Calculated properties

Q: What does r²SCAN + spin-orbit coupling give for Ti3O3N2 (Cmcm)?
A: The intrinsic electrical conductivity divided by the relaxation time at 900 K is 6.1e-05 ×10¹⁸ per Ω m s.

Task: estimate the Boltzmann equation in r²SCAN result for Hg2GeSiP4 (I-4).
Answer: off-diagonal share of the lattice thermal conductivity at room temperature from r2SCAN Boltzmann transport 2.31 %, lattice thermal conductivity anisotropy ratio κ_max/κ_min at room temperature (BTE, r2SCAN) 1.14, 300 K lattice thermal conductivity (LTC) in the lowest-κ direction from r2SCAN Boltzmann transport calculations 2.31 W/mK, average phonon linewidth-to-frequency ratio at room temperature from the Boltzmann transport equation with r2SCAN 1.23 % and average lattice thermal conductivity at room temperature from the Boltzmann transport equation with r2SCAN 2.53 W/mK

Task: estimate the DFT-r2SCAN result for Ba2AuZn6Al (C2/m).
Answer: imaginary part of the dielectric constant due to interband transitions at 3 eV 12 and imaginary part of the dielectric constant due to interband transitions at 5 eV 3.9

Task: estimate the r²SCAN+rVV10 result for C13H16O5 (C2).
Answer: formation enthalpy -0.3 eV/atom

Q: What does DFT-HSE06 give for MnP2S6 (R3)?
A: The theoretical band-gap energy is 1.1 eV.

Q: What does r²SCAN+rVV10 with HSE06 band edges give for the NiO (100)/SnSe (010) (Cmcm) interface?
A: The valence-band edge of the film above that of the substrate is -1.08 eV and the conduction-band edge of the film above that of the substrate is 3.06 eV.

Task: estimate the r²SCAN with HSE06 band edges result for W5Si3 on Ge(111).
Answer: electron barrier height 0.59 eV and hole barrier height 0.07 eV

Task: estimate the DFT-r2SCAN result for AgScCr2O8·2H2O (P-1).
Answer: Froehlich coupling parameter of the electron polaron 5.46, hole Fröhlich parameter αh 5.78 and average energy of the polar longitudinal-optic modes 57 meV

Q: What does DFT-r2SCAN give for Ti6Ni2N (C2/m)?
A: The 450 nm reflectance is 46 %, the 550 nm reflectance is 52 %, the 633 nm reflectance is 58 % and the 650 nm reflectance is 59 %.

Task: estimate the r²SCAN+rVV10 result for W(110) on VN(110) (rock salt structure).
Answer: work of separation 4.43 J/m^2, W_adh (upper limit 2 × metal surface energy) 4.43 J/m^2, contact angle θ 82.4 deg and interface spacing 1.62 Å

Task: estimate the r²SCAN+U result for EuNiF5 (C2/c).
Answer: shear modulus μ 33.8 GPa, Young's modulus of elasticity 89.0 GPa, negative ratio of transverse to axial strain 0.31, D_calc 4.91 g/cm³, incompressibility K 79.6 GPa and universal anisotropy index A^U 4.1

Task: estimate the DFT-HSE06 result for PbCuF4 (C2/m).
Answer: theoretical band-gap energy 3.9 eV